{"compound": "monoclinic FLiO3Te", "space_group": "C2/m", "method": "r2SCAN+D3(BJ)", "mean Te-site bond distance (CN = 4) [Å]": 1.817}